We ran PBEsol on SrCa₂In₂As₄ [P1̄, #2] (P1̄ ordering) and found that its total-energy difference E − E(ordered C2/m) is -3.809 meV/atom.